Within DFT-r2SCAN, ilmenite-type calcium tin oxide is found to have a compliances at 0 K (S11 + S12) of 3.27 1/TPa, a compliances at 0 K (S13) of -1.41 1/TPa and a compliances at 0 K (S33) of 6.76 1/TPa.
Within r2SCAN+U, Mo3Ni2O8 in P63mc, No. 186 is found to have a compliances at 0 K (S11 + S12) of 2.52 1/TPa, a compliances at 0 K (S13) of -1.14 1/TPa and a compliances at 0 K (S33) of 4.93 1/TPa.